Computed values

Compound  Theory  Remark  Reversible work per unit area to separate the interface into two free surfaces [J/m^2]  Work of adhesion (capped at twice the metal surface energy) [J/m^2]  Young–Dupré contact angle [degrees]
Rh(001) on YVO4(100) (zircon structure)  r2SCAN+rVV10  this method failed a lab check: a work of adhesion's change between two substrates  1.22  1.22  127